Co2Fe3Se13 (space group C2/c)
functional: DFT-r2SCAN
unit-cell volume: 1309 Å³
number of atoms in the cell: 72

BaIrO2 (space group Cmcm)
functional: vdW-DF-cx
conventional cell volume: 273.0 Å³
number of formula units Z: 4

Ga8Te4SeS3 (space group No. 156)
functional: PET-OMat-S+D3(BJ) (machine-learned potential)
unit cell volume (16 atoms): 416.8 Å³

HfSeH2 (space group No. 160)
functional: vdW-DF3-opt1
unit cell volume (hexagonal axes, 12 atoms): 141.7 Å³

arsenopyrite-type FeAsTe
functional: MS0
unit cell volume: 210.7 Å³
number of formula units Z: 4

ZnCdMg2Te2Se2 (space group No. 25)
functional: PET-MAD-S 1.6 (machine-learned potential)
volume of the conventional unit cell: 233.5 Å³
number of atoms in the cell: 8

BaHgTe2 (space group P21/c)
functional: r²SCAN+rVV10
unit-cell volume (Z = 4): 599.8 Å³
volume per atom: 37.49 Å³

Ni7Mn (space group No. 225)
functional: DFT-r2SCAN
cell volume: 346.7 Å³
number of formula units Z: 4

OsLiO3 (space group No. 167)
functional: PET-OMAD-S (machine-learned potential)
unit cell volume (hexagonal axes): 291.9 Å³
number of formula units Z: 6

Sc2Mn3O6 (space group No. 12)
functional: DFT-HSE06
volume of the unit cell (Z = 2): 259.6 Å³

tetragonal CrB
functional: MACE-MPA-0 (machine-learned potential)
unit cell volume (16 atoms): 131.5 Å³
volume per atom: 8.221 Å³

Pt6NiSi2 (space group No. 12)
functional: DFT-r2SCAN
cell volume V: 256.1 Å³
number of atoms in the cell: 18
volume per atom: 14.23 Å³